Calculated properties

| Compound | Symmetry | Case | Theory | Remark | Result |
|---|---|---|---|---|---|
| Cu (111)/RhF₃ (0001) interface, lattice match 3 | - | - | r2SCAN+rVV10 with HSE06 band edges | this method failed a lab check: a barrier's change between two metals on one substrate | electron barrier height 1.59 eV; hole barrier height 1.61 eV |
| CoMn2FeN4 | I-4 | - | DFT (r2SCAN) | - | first-neighbor distance r(Mn–N) 1.86 Å; first-neighbor distance r(Co–N) 1.93 Å; first-neighbor distance r(Fe–N) 1.94 Å |
| AgNbS3 | Cmcm | - | DFT (r2SCAN) | - | rigidity modulus 36.2 GPa; elastic modulus (E) 95.5 GPa; Poisson's ratio 0.32; crystal density 5.28 g cm⁻³; bulk modulus 83.7 GPa; universal anisotropy index A^U 4.1 |
| CuTaF₈ | Cmcm, No. 63 | - | r2SCAN+rVV10 | - | volume 13.4 A^3/atom |
| TlAlSiO₄ | Pnma, No. 62 | phosphorus replacing silicon, in the growth that favours it most | r2SCAN with HSE06 band edges | - | defect formation energy ΔH_D,q (q = +1, E_F = E_V) -3.40 eV; defect formation energy ΔH_D,q (q = 0, E_F = E_V) 1.38 eV; defect formation energy ΔH_D,q (q = -1, E_F = E_V) 6.45 eV |
| alpha-quartz SiO2 | P3221 | As on Si's site next to B on Si's site | hybrid DFT (HSE06) | shallow levels aren't counted | highest stable q 1 e |
| LaRu₂Sn₂B | P4/mmm, No. 123 | - | DFT (r2SCAN) | - | 11 component of the elastic stiffness tensor in Voigt notation 287 GPa; 12 component of the elastic stiffness tensor in Voigt notation 95.8 GPa; 13 component of the elastic stiffness tensor in Voigt notation 71.6 GPa; 33 component of the elastic stiffness tensor in Voigt notation 211 GPa; 44 component of the elastic stiffness tensor in Voigt notation 69.7 GPa; 66 component of the elastic stiffness tensor in Voigt notation 104 GPa |
| La₄Bi₂AsP | P2/m, No. 10 | - | r2SCAN+rVV10 | - | occupied Bi 6p band center relative to the Fermi level -1.47 eV; 4s-projected electron count per As site in the occupied bands 1.5; occupied As 4s band center relative to the Fermi level -9.92 eV; 4p-projected electron count per As site in the occupied bands 3.9; occupied As 4p band center relative to the Fermi level -2.01 eV; 3p-projected electron count per P site in the occupied bands 3.9 |
| HfZr₂N | Cmmm, No. 65 | - | DFT-PBEsol | - | volume 17.3 A^3/atom |
| LuFeNO | P4/mmm, No. 123 | - | r2SCAN+rVV10 | doubtful: the run may have ended in a false, metastable or unconverged electronic or spin state | electronic density of states near the Fermi level (within about 0.2 eV) 0.412 states/eV per atom; average band velocity magnitude at E_F 1.906 10⁵ m/s; spin polarisation of the electronic states near the Fermi level -99.66 % |
| Fr₂MgZnI₆ | P3̄m1, No. 164 | - | hybrid DFT (HSE06) | - | highest Γ-point phonon frequency of the simulation cell 226.7 cm-1; FrMgI₃–FrZnI₃ mixing energy (P63/mmc endmembers as reference) -0.084 meV per atom |
| Ga₃AlAs₂Sb₂ | P3m1, No. 156 | - | DFT (r2SCAN) | - | lowest optical-branch frequency at the BZ center (negative for an imaginary mode) 40.27 cm-1 |